Compound & Space group & System & Functional & Seebeck coefficient at 600 K and a carrier concentration of 1e+18 cm⁻³ [uV/K] & Seebeck coefficient at 600 K and a carrier concentration of 1e+19 cm⁻³ [uV/K] & Seebeck coefficient at 600 K and a carrier concentration of 1e+20 cm⁻³ [uV/K] & Seebeck coefficient at 600 K and a carrier concentration of 1e+21 cm⁻³ [uV/K] \\
\hline
1T-PtS2 & P-3m1 & holes & HSE06 with spin–orbit coupling & 678 & 480 & 283 & 104 \\